DFT results

[r2SCAN] La4CAs [C2/c, no. 15]: volume per atom = 29.3 Å³/atom
[r2SCAN+rVV10] YAlSe3 [Ama2, no. 40]: hole DOS effective mass = 1.8 m_0, effective density of states at the valence band edge at 300 K = 6.2e+19 cm^-3, energy separation ΔE to the next valence band = 0.00 eV
[r2SCAN shifted to the HSE06 gap] Ba4GeN4 [P-1, no. 2]: calculated absorption onset energy minus bandgap = 0.11 eV, energy at which direct absorption first reaches 10 per micrometre = 2.64 eV, 589 nm absorption coefficient due to k-conserving transitions = 0.00 per μm, η_max of an ideal 0.5 μm thick solar cell (direct transitions only) = 17.5 %
[r2SCAN+SOC] CuTiTe2 [P2_1/m, no. 11]: orbital moment μL of Ti for b-axis magnetisation = -0.014 μB
[r2SCAN] Tl2TeCl4I2 [I4/m, no. 87]: volume per atom = 33.7 Å³/atom
[r2SCAN+rVV10] C32H18F4 [P-1, no. 2]: ΔEf = -0.14 eV/atom
[r2SCAN] Cs2Te4O9 [I-42d]: energy separation ΔE to the next valence band = 0.00 eV
[r2SCAN] Sr2Au4GeSi3 [P-4m2]: optical dielectric constant (real part, 633 nm) = -5.9, imaginary part of the dielectric constant at a wavelength of 633 nm = 12
[r2SCAN+U] α-Sr2CrO4: theoretical density = 5.29 g/cm3
[r2SCAN+rVV10 with HSE06 band edges] monolayer GeS on Pb(111) (remark: this method failed a lab check: a barrier's change between two contacts, against spectra): n-SBH = 0.824 eV, p-SBH = 1.575 eV
[r2SCAN+U] NaAg2CuF6 [P2_1/c, no. 14]: volume per atom = 12.8 Å³/atom
[r2SCAN with HSE06 band edges] TaV2/Ga2AsSb(110) stack (remark: this method failed its lab check): n-SBH = -0.02 eV, p-SBH = 0.43 eV
[r2SCAN] Ag2Au3Zn6 [Cmmm]: resistivity × MFP, worst axis = 12.5 ×10⁻¹⁶ Ω m²
[r2SCAN with HSE06 band edges] Ba2Mg(BO3)2 [R-3m, no. 166], Ba-site La (La(Ba)): ZPL position for hole capture by a center of charge 0 = 5.24 eV, lattice relaxation energy for hole capture by the 0 charge state = 1.59 eV, mean phonon energy Eph for capture of a hole by the 0 charge state = 90 meV, classical energy barrier for hole capture by multiphonon emission at charge 0 = 2.10 eV, peak emission energy Eem for hole capture at charge 0 (if radiative) = 3.65 eV, PL band width W(300 K) for hole capture by the 0 state = 0.92 eV
[r2SCAN+D4] Ba2SrIn2 [P-3m1, no. 164]: average DOS within approximately ±0.2 eV of the Fermi level = 0.640 states/eV per atom
[r2SCAN] AlTi3N2 [P63/mmc]: Ti–N nearest-neighbor distance = 2.07 Å, Al–Ti nearest-neighbor distance = 2.82 Å
[vdW-DF-cx] cubic Laves phase LaRu2: total magnetic moment per atom = 0.00 μB per atom
[r2SCAN, for the best-conducting or the mean polarisation] Ni4SiB [Pnma] (remark: above a zero of ε1 at 1.44 eV that is too damped to count): lowest plasmon energy for the electric field along the most conductive direction or averaged over directions = 16.82 eV
[r2SCAN+SOC] Sr2MgBi2 [Cmc2_1, no. 36], free holes (remark: The undoped crystal's own electrons and holes change the coefficient by 10 μV/K or more up to 10¹⁸ per cm³ at 600 K and up to 10¹⁹ at 900 K, and the second set's often at heavier doping and lower temperature too. Those values hang on the gap, and on giving electrons and holes the same relaxation time. r2SCAN usually makes a gap too narrow. HSE06 gives these bands a gap of 0.47 eV): absolute Seebeck coefficient S(T = 600 K) at doping level N = 1e+18 cm⁻³ = 475 μV K⁻¹, absolute Seebeck coefficient S(T = 600 K) at doping level N = 1e+19 cm⁻³ = 318 μV K⁻¹, absolute Seebeck coefficient S(T = 600 K) at doping level N = 1e+20 cm⁻³ = 145 μV K⁻¹, absolute Seebeck coefficient S(T = 600 K) at doping level N = 1e+21 cm⁻³ = 39 μV K⁻¹
[r2SCAN] LaCu4As2 [P4_2/mnm, no. 136]: modulus of rigidity = 30.0 GPa, Young's modulus E = 82.2 GPa, Poisson coefficient = 0.37, theoretical density = 7.86 g/cm3, bulk modulus = 104 GPa, universal elastic anisotropy index = 3.0
[HSE06] AgSbSe [Pnma, no. 62]: calculated energy band gap = 0.64 eV
[r2SCAN+rVV10] rock-salt lanthanum monotelluride [Fm-3m, no. 225], (100) surface plane, top layer LaTe, then LaTe: La surface-atom displacement along the outward normal, referenced to the slab center = -0.21 Å, Te surface-atom displacement along the outward normal, referenced to the slab center = 0.25 Å
[r2SCAN+rVV10] amorphous Si45B32Al23 oxide (remark: a learned potential made the glass; the cells have voids): harmonic phonon specific heat at 100 K = 0.288 J/(g K), harmonic phonon specific heat at 150 K = 0.443 J/(g K), harmonic phonon specific heat at 200 K = 0.577 J/(g K), harmonic phonon specific heat at 250 K = 0.691 J/(g K), harmonic phonon specific heat at 300 K = 0.788 J/(g K), harmonic phonon specific heat at 400 K = 0.938 J/(g K)
[r2SCAN] La2Ni4InAs3 [P-4m2, no. 115]: La 5d contribution to N(EF) in states per eV per La atom = 0.45, La 4f contribution to N(EF) in states per eV per La atom = 0.093, Ni 3d contribution to N(EF) in states per eV per Ni atom = 0.57, In 5s contribution to N(EF) in states per eV per In atom = 0.082, In 5p contribution to N(EF) in states per eV per In atom = 0.30, As 4s contribution to N(EF) in states per eV per As atom = 0.028
[r2SCAN] Sc4Au3Sn [R-3m, no. 166]: average DOS within approximately ±0.4 eV of the Fermi level = 0.667 states/eV per atom
[r2SCAN+rVV10] SrSn3Se4 [Pm]: band gap pressure coefficient = -56.8 meV/GPa, calculated slope of Eg versus the natural logarithm of volume = 1.78 eV, calculated hydrostatic deformation potential of the lowest direct gap (dE/d ln V) = 1.50 eV, bulk modulus = 31.3 GPa
[r2SCAN] Gd2Mo4O15 [P-1, no. 2]: energy offset ΔE to the next same-spin valence band = 0.01 eV
[r2SCAN] LaMgAg2 [Amm2, no. 38]: L* value = 81, a* (CIELAB colour) = 1, b* = 7, colour coordinate C* (CIELAB) = 7
[optPBE-vdW] LiThNTe [R-3m, no. 166]: lowest ω_opt(Γ) (< 0 if imaginary) = 65.91 cm⁻¹
[HSE06] BeCd3S2Se2 [R3m, no. 160]: calculated minimum direct energy gap = 1.835 eV
[r2SCAN+rVV10] RbLi(NH2)2 [Pnma, no. 62]: Rb-site Vzz = 1.15 ×10²¹ V/m², (Vxx − Vyy)/Vzz at the Rb site = 0.78, absolute value of eQV_zz/h at the rubidium nucleus = 3.72 MHz, highest pure quadrupole resonance frequency of rubidium = 2.04 MHz, Li-site Vzz = -0.086 ×10²¹ V/m², (Vxx − Vyy)/Vzz at the Li site = 0.35
[r2SCAN] Al2GeSe [I-42d, no. 122], (001) in-plane biaxial strain of +1%: volume per atom = 24.0 Å³/atom